DFT results

Task: estimate the r2SCAN result for Sc3Hf2Co2 [C2/m].
Answer: absolute value of the nuclear quadrupole coupling constant of cobalt 68.2 MHz and highest Co NQR frequency 14.0 MHz

Task: estimate the r2SCAN result for LiBiF6 [R-3].
Answer: absolute value of the nuclear quadrupole coupling constant of bismuth 15.2 MHz, highest Bi NQR frequency 2.54 MHz, principal EFG component Vzz at the F site 18.1 ×10²¹ V/m² and F-site field-gradient asymmetry parameter 0.07